Calculated properties

NiThF$_6$ [No. 148] / r2SCAN+U / unit cell volume (hexagonal axes, 24 atoms) 264.7 Å³
bcc Sr / DFT-PBEsol / cell volume 102.3 Å³ / number of atoms in the cell 2
Heusler MnCo2Si [Fm-3m] / DFT (LDA) / unit cell volume 168.1 Å³ / number of atoms in the cell 16
CdZnS2 [P-4m2] / DFT-PBEsol / unit cell volume 87.10 Å³ / number of formula units Z 1
Y2GaAlN4 [Cm] / DFT-PBEsol / cell volume (16 atoms) 229.5 Å³
SrTiF$_6$ [No. 225] / WC / unit cell volume 626.0 Å³ / number of atoms in the cell 32
EuBiW$_2$O$_9$ [No. 62] / DFT-PBEsol / cell volume V 726.4 Å³ / number of formula units Z 4 / volume per atom 13.97 Å³
Ga2SbAs [Cm] / DFT-r2SCAN / unit cell volume 411.6 Å³ / number of atoms in the cell 16
L21 ZrRu$_2$Sn / DFT-PBEsol / unit-cell volume (Z = 4) 261.7 Å³
RbGaGe$_4$Se$_{10}$ [No. 82] / r2SCAN+rVV10 / unit cell volume (32 atoms) 1141 Å³
C$_{10}$H$_{12}$N$_4$O$_5$S [No. 1] / HSE06+D3 / unit cell volume 298.9 Å³ / number of atoms in the cell 32
wurtzite-derived β-CuGaO$_2$ / DFT-r2SCAN / cell volume V 190.6 Å³ / number of formula units Z 4 / volume per atom 11.91 Å³